Computed values

Formula  Symmetry  Theory  Valence-band spin splitting [meV]  Spin-splitting parameter α of the valence band [eV Å]  SOC-induced conduction-band spin splitting [meV]  CB spin-splitting coefficient α [eV Å]
triclinic Y7Ta3O18  P-1, no. 2  r2SCAN + SOC  0.00  0.00  0.00  0.00
LuBiCd2O6  R-3  r2SCAN + SOC  0.00  0.00  0.00  0.00